First-principles data

- KMnPaO$_5$ (space group C2/c): r2SCAN+U Curie temperature 11 K, mean field temperature 15 K, Curie Weiss temperature 15 K, magnon bandwidth 5.0 meV, spin wave stiffness 11 meV Å², exchange stiffness 0.10 pJ/m
- Ba$_2$V$_3$HP$_6$O$_{22}$ (space group P$\bar{1}$): r2SCAN+U Curie temperature 5.2 K, mean field temperature 7.8 K, Curie Weiss temperature 7.5 K, magnon bandwidth 3.4 meV, spin wave stiffness 7.2 meV Å², exchange stiffness 0.04 pJ/m